DFT results

According to PBEsol+DMFT, monoclinic Zn2VSe2S2 [C2] ((1,1) superlattice) has an electronic heat capacity coefficient γ of 26.439 mJ/(mol K²).
According to PBEsol+DMFT, BaRh2GaAs [I4mm] has an electronic heat capacity coefficient γ of 3.560 mJ/(mol K²).
According to PBEsol+DMFT, monoclinic PdCuSe4 [P2/m] has an electronic heat capacity coefficient γ of 5.316 mJ/(mol K²).
At the PBEsol+DMFT level, Ti2V2CN3 [R-3m] shows an electronic heat capacity coefficient γ of 21.272 mJ/(mol K²).